Simulation summary

Task: estimate the HSE06 + SOC result for electrons in Ba6Ge2NF [P21/c].
Answer: maximum PF/τ at 300 K 5.0 ×10¹⁰ W/(m K² s), maximum PF/τ at 600 K 14 ×10¹⁰ W/(m K² s) and maximum PF/τ at 900 K 25 ×10¹⁰ W/(m K² s)

Task: estimate the r2SCAN + SOC result for electrons in TbPO4 [I41/amd].
Answer: maximum PF/τ at 300 K 20 ×10¹⁰ W/(m K² s), maximum PF/τ at 600 K 44 ×10¹⁰ W/(m K² s) and maximum PF/τ at 900 K 60 ×10¹⁰ W/(m K² s)

Q: What does HSE06 + SOC give for free carriers (electrons) in α-Na<sub>2</sub>MgPb?
A: The maximum PF/τ at 300 K is 11 ×10¹⁰ W/(m K² s), the maximum PF/τ at 600 K is 33 ×10¹⁰ W/(m K² s) and the maximum PF/τ at 900 K is 59 ×10¹⁰ W/(m K² s).

Q: What does r2SCAN + SOC give for holes in the valence band of LaBiOSe<sub>2</sub> [P4/nmm] (remark: The undoped crystal's own electrons and holes change the coefficient by 10 μV/K or more up to 10¹⁹ per cm³ at 600 K and up to 10²⁰ at 900 K, and the second set's often at heavier doping and lower temperature too. Those values, of which some even have their sign reversed, hang on the gap, and on giving electrons and holes the same relaxation time. r2SCAN usually makes a gap too narrow. HSE06 gives these bands a gap of 0.44 eV)?
A: The maximum PF/τ at 300 K is 12 ×10¹⁰ W/(m K² s), the maximum PF/τ at 600 K is 34 ×10¹⁰ W/(m K² s) and the maximum PF/τ at 900 K is 56 ×10¹⁰ W/(m K² s).

Q: What does HSE06 + SOC give for holes in the valence band of ordered Ga<sub>0.5</sub>Al<sub>0.5</sub>Te [P-6m2]?
A: The maximum PF/τ at 300 K is 3.5 ×10¹⁰ W/(m K² s) and the maximum PF/τ at 600 K is 8.9 ×10¹⁰ W/(m K² s).

Q: What does r2SCAN + SOC give for free carriers (electrons) in TlC<sub>4</sub>O<sub>2</sub>F<sub>2</sub> [P-1]?
A: The maximum PF/τ at 300 K is 5.0 ×10¹⁰ W/(m K² s), the maximum PF/τ at 600 K is 11 ×10¹⁰ W/(m K² s) and the maximum PF/τ at 900 K is 13 ×10¹⁰ W/(m K² s).

Q: What does HSE06 + SOC give for holes in the valence band of In<sub>5</sub>SnSb<sub>3</sub>Te [P1]?
A: The maximum PF/τ at 300 K is 4.5 ×10¹⁰ W/(m K² s), the maximum PF/τ at 600 K is 13 ×10¹⁰ W/(m K² s) and the maximum PF/τ at 900 K is 25 ×10¹⁰ W/(m K² s).

Q: What does r2SCAN + SOC give for free carriers (electrons) in GaSiTe [R-3m] (remark: The undoped crystal's own electrons and holes change the coefficient by 10 μV/K or more up to 10¹⁸ per cm³ at 900 K, and the second set's often at heavier doping and lower temperature too. Those values hang on the gap, and on giving electrons and holes the same relaxation time. r2SCAN usually makes a gap too narrow. HSE06 gives these bands a gap of 1.08 eV)?
A: The maximum PF/τ at 300 K is 14 ×10¹⁰ W/(m K² s), the maximum PF/τ at 600 K is 44 ×10¹⁰ W/(m K² s) and the maximum PF/τ at 900 K is 85 ×10¹⁰ W/(m K² s).

Task: estimate the r2SCAN + SOC result for holes in the valence band of Cu<sub>2</sub>GaBSe<sub>4</sub> [I-4].
Answer: maximum PF/τ at 300 K 14 ×10¹⁰ W/(m K² s), maximum PF/τ at 600 K 41 ×10¹⁰ W/(m K² s) and maximum PF/τ at 900 K 60 ×10¹⁰ W/(m K² s)

Task: estimate the HSE06 + SOC result for free carriers (electrons) in Y<sub>4</sub>N<sub>2</sub>SeS<sub>2</sub> [C2/m].
Answer: maximum PF/τ at 300 K 8.5 ×10¹⁰ W/(m K² s), maximum PF/τ at 600 K 18 ×10¹⁰ W/(m K² s) and maximum PF/τ at 900 K 25 ×10¹⁰ W/(m K² s)

Task: estimate the r2SCAN + SOC result for holes in the valence band of KTl [P6<sub>3</sub>/mmc] (remark: The undoped crystal's own electrons and holes change the coefficient by 10 μV/K or more up to 10²⁰ per cm³ at 300 K, up to 10²⁰ at 600 K and up to 10²⁰ at 900 K, and the second set's often at heavier doping and lower temperature too. Those values, of which some even have their sign reversed, hang on the overlap, and on giving electrons and holes the same relaxation time. r2SCAN can close a real gap).
Answer: maximum power factor divided by relaxation time at 600 K with a Seebeck coefficient magnitude of at least 100 μV/K 25 ×10¹⁰ W/(m K² s)

Q: What does HSE06 + SOC give for holes in the valence band of CaLaCuSe<sub>2</sub>S [Cmcm]?
A: The maximum PF/τ at 300 K is 6.3 ×10¹⁰ W/(m K² s), the maximum PF/τ at 600 K is 24 ×10¹⁰ W/(m K² s) and the maximum PF/τ at 900 K is 40 ×10¹⁰ W/(m K² s).

Task: estimate the r2SCAN + SOC result for holes in Ba2CuO2F [R-3m] (remark: The holes are so heavy that they may hop rather than move in bands, which the calculation assumes).
Answer: maximum PF/τ at 300 K 12 ×10¹⁰ W/(m K² s), maximum PF/τ at 600 K 13 ×10¹⁰ W/(m K² s) and maximum PF/τ at 900 K 12 ×10¹⁰ W/(m K² s)

Q: What does HSE06 + SOC give for holes in the valence band of bismuth oxysulfide [P-3m1]?
A: The maximum power factor divided by relaxation time at 300 K with a Seebeck coefficient magnitude of at least 100 μV/K is 23 ×10¹⁰ W/(m K² s).

Q: What does r2SCAN + SOC give for holes in the valence band of diamond-cubic germanium (remark: The undoped crystal's own electrons and holes change the coefficient by 10 μV/K or more up to 10¹⁹ per cm³ at 600 K and up to 10¹⁹ at 900 K, and the second set's often at heavier doping and lower temperature too. Those values, of which some even have their sign reversed, hang on the gap, and on giving electrons and holes the same relaxation time. r2SCAN usually makes a gap too narrow. HSE06 gives these bands a gap of 0.69 eV)?
A: The maximum power factor divided by relaxation time at 300 K with a Seebeck coefficient magnitude of at least 100 μV/K is 5.5 ×10¹⁰ W/(m K² s) and the maximum power factor divided by relaxation time at 600 K with a Seebeck coefficient magnitude of at least 100 μV/K is 26 ×10¹⁰ W/(m K² s).

Task: estimate the HSE06 + SOC result for holes in the valence band of cesium silver antimony chloride double perovskite.
Answer: maximum power factor divided by relaxation time at 300 K with a Seebeck coefficient magnitude of at least 100 μV/K 14 ×10¹⁰ W/(m K² s)

Q: What does HSE06 + SOC give for free carriers (electrons) in Cd<sub>3</sub>BeO<sub>4</sub> [Pmn2<sub>1</sub>]?
A: The maximum PF/τ at 300 K is 2.0 ×10¹⁰ W/(m K² s), the maximum PF/τ at 600 K is 5.6 ×10¹⁰ W/(m K² s) and the maximum PF/τ at 900 K is 10 ×10¹⁰ W/(m K² s).

Task: estimate the r2SCAN + SOC result for holes in the valence band of BeAl<sub>2</sub>SiN<sub>4</sub> [I-42m].
Answer: maximum PF/τ at 300 K 51 ×10¹⁰ W/(m K² s), maximum PF/τ at 600 K 100 ×10¹⁰ W/(m K² s) and maximum PF/τ at 900 K 120 ×10¹⁰ W/(m K² s)

Task: estimate the r2SCAN + SOC result for holes in the valence band of orthorhombic silicon diarsenide (remark: The undoped crystal's own electrons and holes change the coefficient by 10 μV/K or more up to 10¹⁸ per cm³ at 900 K, and the second set's often at heavier doping and lower temperature too. Those values hang on the gap, and on giving electrons and holes the same relaxation time. r2SCAN usually makes a gap too narrow. HSE06 gives these bands a gap of 1.50 eV).
Answer: maximum PF/τ at 300 K 5.7 ×10¹⁰ W/(m K² s), maximum PF/τ at 600 K 14 ×10¹⁰ W/(m K² s) and maximum PF/τ at 900 K 22 ×10¹⁰ W/(m K² s)

Q: What does r2SCAN + SOC give for holes in the valence band of SrSn<sub>3</sub>Te<sub>4</sub> [P4/mmm] (remark: The undoped crystal's own electrons and holes change the coefficient by 10 μV/K or more up to 10¹⁸ per cm³ at 600 K and up to 10¹⁹ at 900 K, and the second set's often at heavier doping and lower temperature too. Those values hang on the gap, and on giving electrons and holes the same relaxation time. r2SCAN usually makes a gap too narrow. HSE06 gives these bands a gap of 0.29 eV)?
A: The maximum PF/τ at 300 K is 14 ×10¹⁰ W/(m K² s), the maximum PF/τ at 600 K is 30 ×10¹⁰ W/(m K² s) and the maximum PF/τ at 900 K is 50 ×10¹⁰ W/(m K² s).

Q: What does HSE06 + SOC give for holes in the valence band of ordered In<sub>0.5</sub>Al<sub>0.5</sub>Sb [P-4m2]?
A: The maximum PF/τ at 300 K is 4.8 ×10¹⁰ W/(m K² s), the maximum PF/τ at 600 K is 15 ×10¹⁰ W/(m K² s) and the maximum PF/τ at 900 K is 30 ×10¹⁰ W/(m K² s).

Q: What does HSE06 + SOC give for electrons in CuNb13O33 [C2/m]?
A: The maximum PF/τ at 300 K is 5.2 ×10¹⁰ W/(m K² s), the maximum PF/τ at 600 K is 7.5 ×10¹⁰ W/(m K² s) and the maximum PF/τ at 900 K is 9.7 ×10¹⁰ W/(m K² s).

Q: What does HSE06 + SOC give for electrons in LiScSiO4 [Pnma]?
A: The maximum PF/τ at 300 K is 8.3 ×10¹⁰ W/(m K² s), the maximum PF/τ at 600 K is 22 ×10¹⁰ W/(m K² s) and the maximum PF/τ at 900 K is 29 ×10¹⁰ W/(m K² s).

Q: What does r2SCAN + SOC give for holes in the valence band of molybdenum trioxide [Pc]?
A: The maximum PF/τ at 300 K is 8.3 ×10¹⁰ W/(m K² s), the maximum PF/τ at 600 K is 16 ×10¹⁰ W/(m K² s) and the maximum PF/τ at 900 K is 23 ×10¹⁰ W/(m K² s).

Q: What does r2SCAN+U + SOC give for free carriers (electrons) in Ca<sub>3</sub>CoScO<sub>6</sub> [R-3c] (remark: The electrons are so heavy that they may hop rather than move in bands, which the calculation assumes)?
A: The maximum PF/τ at 300 K is 20 ×10¹⁰ W/(m K² s), the maximum PF/τ at 600 K is 21 ×10¹⁰ W/(m K² s) and the maximum PF/τ at 900 K is 18 ×10¹⁰ W/(m K² s).

Task: estimate the r2SCAN + SOC result for free carriers (electrons) in ordered In<sub>0.75</sub>Al<sub>0.25</sub>P [P-43m].
Answer: maximum power factor divided by relaxation time at 300 K with a Seebeck coefficient magnitude of at least 100 μV/K 1.4 ×10¹⁰ W/(m K² s)

Task: estimate the HSE06 + SOC result for electrons in AgGaGeSe4 [I-4].
Answer: maximum PF/τ at 300 K 5.9 ×10¹⁰ W/(m K² s), maximum PF/τ at 600 K 20 ×10¹⁰ W/(m K² s) and maximum PF/τ at 900 K 29 ×10¹⁰ W/(m K² s)

Task: estimate the r2SCAN + SOC result for holes in the valence band of ordered SnSe<sub>0.2</sub>S<sub>0.8</sub> [C2/m] (remark: The undoped crystal's own electrons and holes change the coefficient by 10 μV/K or more up to 10¹⁹ per cm³ at 300 K, up to 10²⁰ at 600 K and up to 10²⁰ at 900 K, and the second set's often at heavier doping and lower temperature too. Those values, of which some even have their sign reversed, hang on the gap, and on giving electrons and holes the same relaxation time. r2SCAN usually makes a gap too narrow. HSE06 gives these bands a gap of 0.13 eV).
Answer: maximum PF/τ at 300 K 19 ×10¹⁰ W/(m K² s), maximum PF/τ at 600 K 49 ×10¹⁰ W/(m K² s) and maximum PF/τ at 900 K 87 ×10¹⁰ W/(m K² s)

Q: What does r2SCAN + SOC give for holes in BaAl2O(BO3)2 [R32] (remark: The holes are so heavy that they may hop rather than move in bands, which the calculation assumes)?
A: The maximum PF/τ at 300 K is 15 ×10¹⁰ W/(m K² s), the maximum PF/τ at 600 K is 16 ×10¹⁰ W/(m K² s) and the maximum PF/τ at 900 K is 17 ×10¹⁰ W/(m K² s).

Q: What does HSE06 + SOC give for electrons in ScInO3 [Pnma]?
A: The maximum PF/τ at 300 K is 2.7 ×10¹⁰ W/(m K² s), the maximum PF/τ at 600 K is 7.4 ×10¹⁰ W/(m K² s) and the maximum PF/τ at 900 K is 13 ×10¹⁰ W/(m K² s).

Q: What does r2SCAN + SOC give for free carriers (electrons) in CsTh<sub>2</sub>(PO<sub>4</sub>)<sub>3</sub> [C2/c] (remark: The electrons are so heavy that they may hop rather than move in bands, which the calculation assumes)?
A: The maximum PF/τ at 300 K is 1.6 ×10¹⁰ W/(m K² s), the maximum PF/τ at 600 K is 1.4 ×10¹⁰ W/(m K² s) and the maximum PF/τ at 900 K is 1.3 ×10¹⁰ W/(m K² s).

Q: What does r2SCAN + SOC give for holes in CsLuW2O8 [P2/c] (remark: The holes are so heavy that they may hop rather than move in bands, which the calculation assumes)?
A: The maximum PF/τ at 300 K is 5.1 ×10¹⁰ W/(m K² s), the maximum PF/τ at 600 K is 6.9 ×10¹⁰ W/(m K² s) and the maximum PF/τ at 900 K is 6.6 ×10¹⁰ W/(m K² s).